Simulation summary

r2SCAN+rVV10 predicts that CsInSb (space group C2/m) has a hole effective mass mh* at 3° from the (100) normal of 0.17 m0, an effective mass of holes at 3° to the c-axis of 0.91 m0 and a m*h,b of 1.4 m0.
r2SCAN+U gives CrCmO₃ (space group Pnma, no. 62) a hole mass parallel to the c-axis of 5.4 m0, a hole effective mass along a of 7.3 m0 and a m*h,b of 7.4 m0.
r²SCAN predicts that As₂KO₈Pa (space group P3̄m1, no. 164) has a mh* (ab plane) of 5.8 m0 and a hole mass parallel to the c-axis of 5.3 m0.
r²SCAN gives Cu(HSeO3)2 (space group P21/c) a m*h,b of 6.3 m0 and a hole effective mass along a of 16 m0.
r2SCAN+rVV10 gives C₁₈H₁₂Br₂F₄N₂ (space group P1̄, no. 2) a hole effective mass at 4° from [11̄0] of 1.2 m0, a hole effective mass at 18° from [111] of 8.2 m0 and a mh at 19° to the (001) plane normal of 9.9 m0.
r²SCAN predicts that beta-NaSn has a mh* (ab plane) of 0.30 m0 and a hole mass parallel to the c-axis of 0.20 m0.
r2SCAN+rVV10 predicts that OPoRb₄ (space group Cmcm, no. 63) has a hole mass parallel to the c-axis of 4.3 m0, a hole effective mass along a of 15 m0 and a m*h,b of 31 m0.
r2SCAN+rVV10 gives MgCdSn2As4 (space group I-4) a mh* (ab plane) of 0.47 m0 and a hole mass parallel to the c-axis of 0.41 m0.
r²SCAN gives Cl₂FLa₂N (space group Ibam, no. 72) a hole mass parallel to the c-axis of 0.95 m0 and a hole effective mass along a of 16 m0.
r2SCAN+U+rVV10 predicts that Br₅Fr₃Mn (space group I4/mcm, no. 140) has a mh* (ab plane) of 2.6 m0 and a hole mass parallel to the c-axis of 10 m0.
r2SCAN+rVV10 gives Ga2ZrCl6 (space group P21/c) a mh at 14° to the (001) plane normal of 1.2 m0, a hole effective mass mh* at 14° from [100] of 1.5 m0 and a m*h,b of 8.1 m0.
r²SCAN gives NbO₅Ta (space group Pnma, no. 62) a m*h,b of 1.2 m0, a hole mass parallel to the c-axis of 9.2 m0 and a hole effective mass along a of 28 m0.
r²SCAN predicts that LiNd₃S₇Si (space group P6₃, no. 173) has a mh* (ab plane) of 4.2 m0 and a hole mass parallel to the c-axis of 0.41 m0.
r2SCAN+rVV10 gives C12H9BrN2 (space group P-1) an effective mass of holes at 15° to the c-axis of 2.1 m0, a hole effective mass at 25° from [11̄0] of 5.9 m0 and a hole effective mass at 25° from [110] of 22 m0.
r2SCAN+rVV10 predicts that LiMgRbSe₂ (space group C2/m, no. 12) has a m*h,b of 0.73 m0, an effective hole mass mh parallel to [101̄] of 6.9 m0 and a hole effective mass at 17° from [101] of 9.4 m0.
r²SCAN gives Ag₂F₈HgRu (space group P2/m, no. 10) a m*h,b of 13 m0, an effective hole mass mh parallel to [101] of 24 m0 and a hole effective mass at 5° from [101̄] of 34 m0.